Computed values

| Formula | Symmetry | Case | Method | Remark | Result |
|---|---|---|---|---|---|
| trigonal Ca(OH)2(0001) grown on cubic Ni(111) | - | - | r²SCAN+rVV10 | an idealized interface; this method failed its lab check | inverse interface capacitance with frozen ions 0.4 m²/F; added equivalent oxide thickness with frozen ions 0.1 Å |
| LuTaO4 | I41/a | N on O's site | HSE06 | further charges may be stable | transition level above valence band (+3/+2) 0.96 eV; transition level below conduction band (+3/+2) 5.05 eV; transition level above valence band (+2/-1) 1.97 eV; transition level below conduction band (+2/-1) 4.04 eV |
| LaIn2BiTe4 | P2/m | +3.6% biaxial strain parallel to (001), zero out-of-plane strain | HSE06 | doubtful: the gap is so narrow that the bands may be crossed or inverted | computed smallest direct gap 0.973 eV |
| orthorhombic Co2Si(101) grown on orthorhombic Ir3Si4(100) | - | - | r²SCAN+rVV10 | - | work of separation 4.17 J/m²; shortest distance across 2.11 Å; contact potential 0.421 eV |